DFT results

Q: What does r²SCAN with HSE06 band edges give for an interstitial H atom (H_i) in monoclinic pentabismuth heptaoxide nitrate (Bi5O7(NO3)) (P2_1/c) (in equilibrium with the phases into which the crystal would decompose)?
A: The formation energy at the VBM for charge state +1 is -1.24 eV and the formation energy at the VBM for charge state -1 is 5.26 eV.